First-principles data

rhombohedral Al₅InO₁₂Sc₂ (R3) was studied in MACE-MPA-0 (machine-learned potential), where its cell volume V (hexagonal axes) equals 594.4 Å³ and its number of atoms in the cell equals 60. tetragonal Hf₂N₃Na (I4/mmm) was studied in r2SCAN, where its cell volume V (Z = 2) equals 178.7 Å³.